Crystal; Symmetry; Method; Result
ZnGePAs; R3m, No. 160; PET-OMat-S (machine-learned potential); unit cell volume (hexagonal axes, 12 atoms) 267.5 Å³
Ga₂IBr₄Cl₃; P2, No. 3; rev-vdW-DF2; "unit cell volume 351.7 Å³; number of formula units Z 1; volume per atom 35.17 Å³"